First-principles data

compound & symmetry & case & functional & result \\
\hline
CdInPSe & R3m & - & r²SCAN+rVV10 & energy above hull (E$_{hull}$) 18 meV per atom; E$_{coh}$ 3.08 eV per atom; density 5.22 g cm⁻³ \\
KNaAmTaO$_5$ & P4/nmm & - & r2SCAN meta-GGA & m*$_{DOS}$ (electrons) 8.3 m_0; CB effective density of states at 300 K 6e+20 per cm³; energy separation to the next conduction band of the same spin 1.73 eV; m$_h$ 18 m_0; m*$_{DOS}$,h 19 m_0; N$_v$ at 300 K 2.1e+21 per cm³ \\
TiNbO$_4$ & I$\bar{4}$m2 & on the lattice of TiVO4 & DFT (PBEsol) & theoretical energy gap 0.00 eV \\
sinoite (disilicon dinitride oxide) & - & (100) facet & r²SCAN+rVV10 & surface energy γ 2.89 J m-2 \\